Simulation summary

[DFT-HSE06] monoclinic VSn2O6 in C2/m: hole eff. mass (directional harmonic avg.) = 1.671 m₀, maximum site-projected spin moment = 0.874 μ_B, energy of mixing ΔE_mix (reference states: SnO2 and VO2, both in space group C2/m) = 13.94 meV per atom
[DFT-r2SCAN] tetragonal Ba4Hf3O10 in I4/mmm (remark: doubtful): hole eff. mass (directional harmonic avg.) = 1.505 m₀
[DFT-HSE06] triclinic Mg2Zn4Se4STe in P1: hole eff. mass (directional harmonic avg.) = 0.378 m₀, G_VRH = 23.26 GPa, VRH Young's modulus = 61.30 GPa, maximum phonon frequency at Γ (simulation cell) = 332.3 1/cm, energy of mixing ΔE_mix (reference states: Mg2Zn4S5Te and Mg2Zn4Se5Te, both in space group P3) = -1.664 meV per atom, Poisson's ratio νH in the Hill approximation = 0.318
[r2SCAN+rVV10+SOC] rhombohedral BaBi2S4 in R-3m: hole eff. mass (directional harmonic avg.) = 0.561 m₀